Simulation summary

rock salt PbTe
functional: SevenNet-0 (machine-learned potential)
unit cell volume: 283.3 Å³
number of formula units Z: 4
volume per atom: 35.41 Å³